First-principles data

Fm-3m ThSe(100) on P213 RuSi(100)
functional: r2SCAN+rVV10
shortest interatomic distance across the interface: 2.41 Å
interface dipole barrier: -1.99 eV

MgNi$_{2}$B$_{2}$ (No. 139)
functional: r2SCAN
E$_{f}$: -0.26 eV atom⁻¹

glassy In$_{0.31}$Sn$_{0.27}$Ga$_{0.23}$Zn$_{0.19}$O$_{1.54}$
functional: r2SCAN+rVV10
remark: a learned potential made the glass
harmonic specific heat at 500 K: 0.472 J g⁻¹ K⁻¹
harmonic specific heat at 600 K: 0.487 J g⁻¹ K⁻¹

PbSnSe2 (P4/mmm), +0.8% biaxial strain in the (001) plane
functional: r2SCAN
remark: without LO-TO splitting
highest optical phonon frequency at Γ: 91 cm^-1

Y$_{6}$Cu$_{5}$Au (No. 65)
functional: r2SCAN
atomic volume: 21.2 Å³ per atom

SrCeN$_{2}$ (No. 166)
functional: GW (G0W0@r2SCAN)
renormalisation factor Z at the valence-band maximum: 0.70
QP weight at the CBM: 0.79

NiRuAs$_{6}$ (No. 12), recoil-free γ-ray resonance absorption by ruthenium-99
functional: r2SCAN
Ru isomer shift relative to Ru metal: -0.30 mm/s
ruthenium nuclear quadrupole coupling e²Qq: -0.15 mm/s
principal EFG component V$_{zz}$ at the Ru site: -1.91 ×10²¹ V/m²
asymmetry parameter of the electric field gradient at Ru: 0.32

Ca2HgBr6 (C2/m), sheet, 2 layers
functional: rVV10
energy of cleavage: 0.24 J/m^2

MgCoP2O7 (P-1)
functional: HSE06
calculated E$_{g}$ (direct): 4.95 eV

CoHfBr$_{6}$ (No. 163)
functional: r2SCAN+U+rVV10
Weiss temperature θ$_{W}$: -5.1 K

AgCuBr$_{2}$ (No. 8)
functional: HSE06
calculated E$_{g}$ (direct): 2.56 eV
calculated band gap including spin-orbit coupling: 2.39 eV

Xe(110) [Fm$\bar{3}$m]/AgInSe$_{2}$(110) [I$\bar{4}$2d]
functional: r2SCAN+rVV10
work of separation (WoS): 0.213 J/m^2
shortest interatomic distance across the interface: 3.59 Å
interface dipole barrier: -0.427 eV